crystal  symmetry  theory  result
orthorhombic silver metaniobate  Pbcm  r²SCANh  conventional cell volume 486.8 Å³; number of formula units Z 8; volume per atom 12.17 Å³
Ga$_{2}$Mg$_{5}$La$_{10}$Ge$_{3}$O$_{29}$  P1  r²SCAN+U  conventional cell volume (49 atoms) 592.4 Å³
copper zinc cadmium oxide Cu$_{8}$ZnCdO$_{10}$  R$\bar{3}$m  MACE-MPA-0 (machine-learned potential)  conventional cell volume (hexagonal axes) 598.3 Å³; number of formula units Z 3
SnSi$_{3}$O$_{8}$  P3  rigid-ion Morse (force field)  conventional cell volume 221.9 Å³; number of formula units Z 1